Simulation summary

r2SCAN with spin–orbit coupling predicts that CsRb₃Hg₂Pb₂ (space group Pm, #6) has an Eg (r2SCAN+SOC) of 0.41 eV.

r2SCAN with spin–orbit coupling predicts that BaAg₂GeTe₃Se (space group P1, #1) has an Eg (r2SCAN+SOC) of 0.06 eV.

r2SCAN with spin–orbit coupling predicts that P₂Se₂O₉ (space group Cc, #9) has an Eg (r2SCAN+SOC) of 3.36 eV.

r2SCAN with spin–orbit coupling gives Zn₂PCl (space group I4̄2d, #122) an Eg (r2SCAN+SOC) of 2.40 eV.

r2SCAN with spin–orbit coupling predicts that SrBi3O4Cl3 (space group I4mm) has an Eg (r2SCAN+SOC) of 0.68 eV.

r2SCAN with spin–orbit coupling gives BaSrCaMoO6 (space group F-43m) an Eg (r2SCAN+SOC) of 2.47 eV.

r2SCAN with spin–orbit coupling gives C₁₂H₁₂N₂O₂S (space group P1̄, #2) an Eg (r2SCAN+SOC) of 2.13 eV.

r2SCAN with spin–orbit coupling predicts that KAuTe2 (space group P4/mbm) has an Eg (r2SCAN+SOC) of 0.73 eV.

r2SCAN with spin–orbit coupling gives Rb₂Li₁₄Pd₃O₁₄ (space group Immm, #71) an Eg (r2SCAN+SOC) of 1.53 eV.

r2SCAN with spin–orbit coupling gives Na₂ZnO₂ (space group P2₁/c, #14) an Eg (r2SCAN+SOC) of 2.05 eV.